According to HSE06 hybrid DFT, rhombohedral RuCa₄O₆ [R3̄c, no. 167] has a mean altermagnetic spin-splitting energy calculated with the HSE06 hybrid functional of 0.001 eV.